First-principles data

r²SCAN run on YInGe2 [P4/mmm] finished: unit cell volume (4 atoms) = 85.60 Å³, volume per atom = 21.40 Å³